Computed values

Ba3SrAu2 (C2/m)
functional: r2SCAN+rVV10
bare plasma frequency ωpl: 2.24 eV
root-mean-square Fermi velocity: 3.16 ×10⁵ m/s
ρ0 × λ: 33.3 ×10⁻¹⁶ Ω m²
lowest Drude plasma frequency: 1.99 eV
largest intraband plasma frequency: 2.48 eV
resistivity–mean free path product along the best axis: 28.5 ×10⁻¹⁶ Ω m²

Zr2AgIn2 (No. 12)
functional: r2SCAN
bare plasma frequency ωpl: 2.75 eV
root-mean-square Fermi velocity: 3.26 ×10⁵ m/s
ρ0 × λ: 22.9 ×10⁻¹⁶ Ω m²
lowest Drude plasma frequency: 2.42 eV
largest intraband plasma frequency: 3.03 eV
resistivity–mean free path product along the best axis: 18.8 ×10⁻¹⁶ Ω m²

Sc2Ni3Ge (P63/mmc)
functional: r2SCAN
bare plasma frequency ωpl: 2.93 eV
root-mean-square Fermi velocity: 3.21 ×10⁵ m/s
ρ0 × λ: 20.3 ×10⁻¹⁶ Ω m²
lowest Drude plasma frequency: 2.31 eV
largest intraband plasma frequency: 3.90 eV
resistivity–mean free path product along the best axis: 13.8 ×10⁻¹⁶ Ω m²

Ba5Al5Sb (No. 187)
functional: r2SCAN
bare plasma frequency ωpl: 0.90 eV
root-mean-square Fermi velocity: 2.44 ×10⁵ m/s
ρ0 × λ: 156 ×10⁻¹⁶ Ω m²
lowest Drude plasma frequency: 0.81 eV
largest intraband plasma frequency: 0.94 eV
resistivity–mean free path product along the best axis: 149 ×10⁻¹⁶ Ω m²

SrCa2Zn2Ga2 (No. 166)
functional: r2SCAN
bare plasma frequency ωpl: 2.92 eV
root-mean-square Fermi velocity: 4.69 ×10⁵ m/s
ρ0 × λ: 29.3 ×10⁻¹⁶ Ω m²
lowest Drude plasma frequency: 2.34 eV
largest intraband plasma frequency: 3.17 eV
resistivity–mean free path product along the best axis: 24.8 ×10⁻¹⁶ Ω m²

YTi2 (Cmcm)
functional: r2SCAN
bare plasma frequency ωpl: 2.18 eV
root-mean-square Fermi velocity: 2.39 ×10⁵ m/s
ρ0 × λ: 26.6 ×10⁻¹⁶ Ω m²
lowest Drude plasma frequency: 1.60 eV
largest intraband plasma frequency: 2.74 eV
resistivity–mean free path product along the best axis: 17.6 ×10⁻¹⁶ Ω m²

CaScAu4Ga2 (No. 166)
functional: r2SCAN
bare plasma frequency ωpl: 5.62 eV
root-mean-square Fermi velocity: 7.95 ×10⁵ m/s
ρ0 × λ: 12.9 ×10⁻¹⁶ Ω m²
lowest Drude plasma frequency: 4.53 eV
largest intraband plasma frequency: 6.09 eV
resistivity–mean free path product along the best axis: 11.2 ×10⁻¹⁶ Ω m²

Zr2IrAl8 (P4/mmm)
functional: r2SCAN
bare plasma frequency ωpl: 4.92 eV
root-mean-square Fermi velocity: 6.90 ×10⁵ m/s
ρ0 × λ: 15.2 ×10⁻¹⁶ Ω m²
lowest Drude plasma frequency: 3.50 eV
largest intraband plasma frequency: 5.49 eV
resistivity–mean free path product along the best axis: 12.4 ×10⁻¹⁶ Ω m²

Ba3Pd3Zn (No. 12)
functional: r2SCAN
bare plasma frequency ωpl: 2.17 eV
root-mean-square Fermi velocity: 3.80 ×10⁵ m/s
ρ0 × λ: 43.4 ×10⁻¹⁶ Ω m²
lowest Drude plasma frequency: 1.92 eV
largest intraband plasma frequency: 2.39 eV
resistivity–mean free path product along the best axis: 33.7 ×10⁻¹⁶ Ω m²

Fe2Rh3 (No. 164)
functional: r2SCAN
bare plasma frequency ωpl: 4.78 eV
root-mean-square Fermi velocity: 3.85 ×10⁵ m/s
ρ0 × λ: 9.04 ×10⁻¹⁶ Ω m²
lowest Drude plasma frequency: 1.52 eV
largest intraband plasma frequency: 5.75 eV
resistivity–mean free path product along the best axis: 6.32 ×10⁻¹⁶ Ω m²

Ca2Ag2In (No. 71)
functional: r2SCAN
bare plasma frequency ωpl: 4.31 eV
root-mean-square Fermi velocity: 6.63 ×10⁵ m/s
ρ0 × λ: 19.2 ×10⁻¹⁶ Ω m²
lowest Drude plasma frequency: 3.10 eV
largest intraband plasma frequency: 5.64 eV
resistivity–mean free path product along the best axis: 12.7 ×10⁻¹⁶ Ω m²

Mg5Ir6Sn (No. 65)
functional: r2SCAN
bare plasma frequency ωpl: 6.88 eV
root-mean-square Fermi velocity: 9.21 ×10⁵ m/s
ρ0 × λ: 9.94 ×10⁻¹⁶ Ω m²
lowest Drude plasma frequency: 6.70 eV
largest intraband plasma frequency: 6.99 eV
resistivity–mean free path product along the best axis: 9.55 ×10⁻¹⁶ Ω m²

BaNbS3 (No. 221)
functional: r2SCAN
bare plasma frequency ωpl: 4.06 eV
root-mean-square Fermi velocity: 7.21 ×10⁵ m/s
ρ0 × λ: 21.6 ×10⁻¹⁶ Ω m²
spin polarization of the current: 4 %

Sr2MgNiSn6 (P-3m1)
functional: r2SCAN
bare plasma frequency ωpl: 3.76 eV
root-mean-square Fermi velocity: 5.22 ×10⁵ m/s
ρ0 × λ: 19.9 ×10⁻¹⁶ Ω m²
lowest Drude plasma frequency: 3.00 eV
largest intraband plasma frequency: 4.09 eV
resistivity–mean free path product along the best axis: 16.8 ×10⁻¹⁶ Ω m²

Pd2SnBi (No. 59)
functional: r2SCAN
bare plasma frequency ωpl: 5.61 eV
root-mean-square Fermi velocity: 7.17 ×10⁵ m/s
ρ0 × λ: 12.6 ×10⁻¹⁶ Ω m²
lowest Drude plasma frequency: 5.17 eV
largest intraband plasma frequency: 5.94 eV
resistivity–mean free path product along the best axis: 11.2 ×10⁻¹⁶ Ω m²

ordered Mg3In0.8Ga0.2 (No. 123)
functional: r2SCAN
bare plasma frequency ωpl: 7.14 eV
root-mean-square Fermi velocity: 10.7 ×10⁵ m/s
ρ0 × λ: 10.7 ×10⁻¹⁶ Ω m²
lowest Drude plasma frequency: 6.78 eV
largest intraband plasma frequency: 7.32 eV
resistivity–mean free path product along the best axis: 10.2 ×10⁻¹⁶ Ω m²